AlGaN₂(0001)–NbRh interface by r2SCAN with HSE06 band edges (remark: this method failed its lab check) -> Schottky barrier Φn 1.30 eV, Schottky barrier Φp 2.88 eV
La₂PdAl₆, slab model of the (101̄0) surface, ca. 10 Å thick, in the ordered crystal's own setting, outermost Al sites occupied by In by optB88-vdW -> DOS within ~0.2 eV of EF 0.485 states/eV per atom
Mn2(PO4)(P2O7) (P-1) by r2SCAN+U -> spin splitting between the valence band edges 0.66 eV, fully spin-polarised energy range at the bottom of the conduction band 1.53 eV
cubic tantalum nitride (100) contact to zinc-blende boron nitride (110) by r2SCAN+rVV10 with HSE06 band edges (remark: this method failed a lab check: a barrier's change between two metals on one substrate) -> Schottky barrier Φn 3.42 eV, Schottky barrier Φp 2.38 eV